DFT results

- lithium magnesium germanide LiMgGe (space group P-62m): DFT (PBE) unit cell volume (9 atoms) 159.7 Å³
- Cd2Hg3Se2S3 (space group Cm): DFT (PBEsol) unit cell volume 531.9 Å³, number of formula units Z 2
- molybdenum aluminum silicide MoAlSi (space group Fdd2): BEEF-vdW unit cell volume (24 atoms) 345.4 Å³
- Mg2SnSiO6 (space group R3): rigid-ion Morse (force field) unit cell volume (hexagonal axes) 309.5 Å³, number of atoms in the cell 30, volume per atom 10.32 Å³